Simulation summary

We ran HSE06 hybrid DFT on the (11-20) surface of Hf6NO (space group R-3) (11.0 Å film) and found that its density of states within about 0.2 eV of the Fermi level is 0.494 states/eV per atom. We ran DFT (PBEsol) on Ta3V2W (space group Cmmm) (on the lattice of Ta3Nb2W) and found that its lowest optical phonon at the zone centre (negative if imaginary) is 96.35 cm⁻¹.